First-principles data

r²SCAN+rVV10 run on Cd4BeTe5 [I-4] finished: net magnetic moment = 0.00 μB/atom
r²SCAN+rVV10 run on hexagonal Co (10-11)/trigonal MgBe2N2 (10-11) junction finished: shortest distance across = 2.15 Å, interface dipole = 2.01 eV
r²SCAN run on Ba2Li2HfS5 [C2/m] finished: mean distance from the Li site to its 4 nearest neighbours = 2.406 Å
r²SCAN run on BaAu3In3 [Pmmn] finished: states at the Fermi level per eV per atom of its element (Ba 5d) = 0.43, states at the Fermi level per eV per atom of its element (Au 5d) = 0.077, states at the Fermi level per eV per atom of its element (In 5s) = 0.088, states at the Fermi level per eV per atom of its element (In 5p) = 0.45
r²SCAN run on 4H-barium ruthenate, neutral Va(O), O-rich environment, lattice site 6h, frac. coords 0.82 0.64 0.25 finished: unrelaxed formation energy = 3.62 eV, change of net moment = 0.0 μB
r²SCAN run on LiBa2Sr2Bi3O12 [Fmmm] (remark: doubtful: the cell and its end members may not have kept one structure) finished: energy of mixing from LiBa4Bi3O12 and LiSr4Bi3O12 in the Im-3m structure = 1.288 meV/atom
GGA-PBEsol run on LuFCl2 [C2/c], at 8 GPa finished: lowest optical phonon at the zone centre (negative if imaginary) = 93.73 cm⁻¹, mean electronic relative permittivity = 3.857, long-wavelength refractive index (mean over directions) = 1.964
r²SCAN run on Zr5Ni4Al [P4/m] finished: root mean square Fermi speed = 0.28 ×10⁶ m/s, coupling weighted logarithmic mean phonon energy = 12 meV, coupling weighted root mean square phonon energy = 16 meV, lambda times mean square phonon energy = 120 meV², phonon energy below which half of lambda lies = 14 meV, highest phonon energy = 37 meV
r²SCAN run on Na2Sc2ZrS6 [C2/m] finished: hole mass (along b) = 0.47 m_e, hole mass (along a) = 0.47 m_e, hole mass (normal to the ab plane) = 13 m_e
HISS run on Cd3Zn3S2Se4 [P3m1] finished: calculated smallest direct gap = 2.158 eV
r²SCANh run on Heusler Ni2NbAl finished: formation energy = -0.47 eV/atom
HSE06 run on C4H6PtS6 [P21/c], XPS S 2p3/2 signal finished: binding energy from the valence band top = 162.63 eV